First-principles data

Formula & Space group & Functional & Result \\
\hline
Au1 Mg2 Pd2 Sc5 & P4/mbm, tetragonal & r²SCAN & volume of the unit cell (Z = 2) 428.2 Å³ \\
CoNi3Cu4 & R3m & r²SCAN & unit cell volume (hexagonal axes) 264.4 Å³; number of formula units Z 3 \\
Cu1 Mg4 Pd3 & Im$\bar{3}$m, cubic & r²SCAN & volume of the conventional unit cell (Z = 2) 250.6 Å³; volume per atom 15.66 Å³ \\
As2 Ni1 Sr1 Ta1 & I$\bar{4}$m2, tetragonal & r²SCAN & unit-cell volume 207.0 Å³; number of formula units Z 2; volume per atom 20.70 Å³ \\